Calculated properties

TaVNi4 (#59) by PBEsol+DMFT -> largest lasting moment of a d shell in the paramagnet 0.289 μB, largest instantaneous moment of a d shell 1.898 μB, mass enhancement of the quasiparticles 1.309
Ta3ZnN (#63), under 2 GPa pressure by HISS -> calculated band gap 0.00 eV
CdZn2STe2 (#119) by DFT (PBEsol) -> elastic constant C13 44.46 GPa, elastic constant C33 70.79 GPa, elastic constant C44 26.22 GPa, Poisson's ratio (Hill average) 0.329, longitudinal speed of sound in a polycrystal 3.830 km/s, transverse speed of sound in a polycrystal 1.934 km/s
In2CrZr2Se6 (#12) by r2SCAN+rVV10 -> electrons per atom (filled shells, In 5s) 1.8, band centre from the valence band top (filled shells, In 5s) -4.02 eV, electrons per atom (filled shells, In 5p) 1.0, electrons per atom (filled shells, Cr 3d) 4.8, band centre from the valence band top (filled shells, Cr 3d) -2.41 eV, electrons per atom (filled shells, Zr 4d) 2.7
copper(I) dicyanamide (#63) by r2SCAN+D3(BJ) -> mean electron mass 0.37 m_e
FeCo2Ir (P4/mmm) by r2SCAN meta-GGA -> mean Bader charge (Fe) 0.57 e, mean Bader charge (Co) 0.21 e, mean Bader charge (Ir) -0.99 e
Ta4NbRu (#65), Mössbauer signal from 99Ru nuclei by r2SCAN meta-GGA -> isomer shift against Ru metal (Ru) 0.04 mm/s, quadrupole coupling (Ru) 0.37 mm/s, field gradient Vzz (Ru) 4.79 ×10²¹ V/m², field gradient's asymmetry (Ru) 0.43
amorphous (In2O3)0.481(ZnO)0.519 by r2SCAN+rVV10 (remark: a learned potential made the glass; this method failed its lab check; its conductivities tend to be low) -> Allen-Feldman thermal conductivity (100 K) 0.472 W/(m K), Allen-Feldman thermal conductivity (150 K) 0.614 W/(m K), Allen-Feldman thermal conductivity (200 K) 0.709 W/(m K), Allen-Feldman thermal conductivity (250 K) 0.773 W/(m K), Allen-Feldman thermal conductivity (400 K) 0.867 W/(m K), Allen-Feldman thermal conductivity (500 K) 0.894 W/(m K)
Ni2IrSb (P4/mmm), 193Ir Mössbauer spectrum by r2SCAN meta-GGA -> isomer shift against Ir metal (Ir) -0.51 mm/s
Cs2As2OF10 (#11) by r2SCAN meta-GGA (remark: has imaginary modes) -> most imaginary phonon frequency -21 cm-1, highest phonon frequency 867 cm-1, highest longitudinal phonon frequency at gamma 867 cm-1
Hf3ZrO8 (#2) by r2SCAN meta-GGA -> Frohlich binding (hole) 282 meV, Frohlich binding (electron) 234 meV
antimony selenide (#12) by r2SCAN+rVV10 -> mean on site force constant (Sb) 93 N/m, mean on site force constant (Se) 77 N/m
Ti2Cu4GaAl (P4/mmm) by r2SCAN meta-GGA -> states at the Fermi level 0.39 per eV per atom
HgFeO3 (#11) by r2SCAN+U+rVV10 -> electron density of states mass 1.4 m_e, effective density of conduction states at 300 K 4.2e+19 per cm³, distance to the next conduction band of its spin 1.94 eV, hole mass 1.2 m_e, hole density of states mass 4.8 m_e, effective density of valence states at 300 K 2.6e+20 per cm³
CdSbI (#11) by r2SCAN+rVV10 -> electron mass (along b) 0.12 m_e, electron mass (at 5° from c) 0.34 m_e, electron mass (at 5° from the normal to the bc plane) 0.84 m_e
TaRuRhIn (#216) by r2SCAN meta-GGA -> interband ε2 (3 eV) 29, interband ε2 (5 eV) 12